First-principles data

When hexagonal SrHgSn in P6₃mc, hexagonal is calculated with PBEsol + SOC, the temperature coefficient of resistivity at 300 K is 0.34 % per K, the volume resistivity at 77 K is 16 μΩ-cm, the 8 nm wire resistivity at 300 K along the best of three axes is 140 μΩ-cm, the electronic mean free path λ at T = 300 K weighted by contribution to the current is 16 nm, the Drude relaxation time at 300 K is 25 fs and the electronic part of the thermal conductivity at 300 K derived from the electrical resistivity via the W–F law is 10 W/mK.
When cubic HfTcFeSb in F4̄3m, cubic is calculated with DFT-r2SCAN, the conduction-band density-of-states effective mass is 13 m0, the CB effective density of states at 300 K is 1.2e+21 per cm³, the spacing of the two lowest CBs is 0.00 eV, the effective mass (holes) is 0.35 m0, the density of states effective mass of holes is 0.67 m0 and the hole effective density of states (Nv) at 300 K is 1.4e+19 per cm³.
We ran DFT-r2SCAN on rhombohedral CoBe₃Zn₂ in R3̄m, rhombohedral and found that its B0 is 145 GPa.
When monoclinic NaBaAsS₃ in P2₁/c, monoclinic is calculated with r2SCAN + SOC, the valence-band spin splitting Δv is 0.00 meV, the valence-band spin-splitting constant is 0.00 eV Å, the CB spin splitting is 0.00 meV and the conduction-band spin-splitting coefficient α is 0.00 eV Å.
When orthorhombic Sr₂CaGa₂Ge₂ in Immm, orthorhombic is calculated with DFT-r2SCAN, the ε″ (interband, 3 eV) is 13 and the ε″ (interband, 5 eV) is 6.2.
We ran DFT-HSE06 on yttrium hafnate pyrochlore and found that its computed minimum vertical gap between the valence and conduction bands is 4.80 eV and its computed band gap in the presence of spin-orbit coupling is 4.72 eV.
We ran DFT-r2SCAN on orthorhombic Rb₂Pt₃Te₄ in Fmmm, orthorhombic and found that its density ρ is 7.174 g/cm3, its average distance from each atom to its closest neighbor is 2.877 angstrom, its lattice parameter a is 6.883 angstrom, its b-axis lattice constant is 12.22 angstrom, its c-axis lattice parameter is 13.94 angstrom and its mean distance between the rubidium site and the 15 closest atoms is 3.969 angstrom.
We ran r2SCAN+U on monoclinic Ga₃VO₆ in C2/m, monoclinic and found that its density ρ is 5.75 g/cm3 and its formation energy with respect to competing phases is 75 meV atom⁻¹.